First-principles data

DFT (r2SCAN) predicts that Ir2CaBa7O12 (R32, No. 155) has a unit cell volume (hexagonal axes) of 1112 Å³ and a number of atoms in the cell of 66.

r2SCAN+U predicts that Ni3Na2Cl8 (R-3m, No. 166) has a unit cell volume (hexagonal axes) of 848.2 Å³ and a number of formula units Z of 3.

DFT (PBEsol) gives hcp Cd a unit cell volume (2 atoms) of 41.34 Å³.

r2SCAN+rVV10 predicts that Rb2P2S6 (Immm, No. 71) has a unit cell volume of 534.6 Å³ and a number of formula units Z of 2.